Simulation summary

Crystal, Symmetry, System, Theory, Remark, Result
orthorhombic FeB4, -, -3% equibiaxial strain in (001), PET-OMat-S (machine-learned potential), -, E_strain 27.46 meV/atom; average in-plane stress (tensile positive) -22.10 GPa
TaB2(10-12) deposited on MgTe2(100), -, -, r²SCAN+rVV10, this method failed a lab check: work of separation, ideal work of separation 1.78 J/m2
SrAgGa4, Cmcm, -, r2SCAN, -, average partial charge on strontium by Bader partitioning 1.33 e; average partial charge on silver by Bader partitioning -0.62 e; average partial charge on gallium by Bader partitioning -0.18 e
K2YBiTe4, P2/m, -, r²SCAN shifted to the HSE06 gap with spin–orbit coupling, -, computed blueshift of the absorption onset from the bandgap 0.06 eV; lowest photon energy with direct absorption coefficient α_dir ≥ 10 μm⁻¹ 1.91 eV; α at 589 nm (direct transitions only) 18 per μm; ideal solar conversion efficiency of a 0.5 micron thick PV cell without phonon-assisted absorption 29.4 %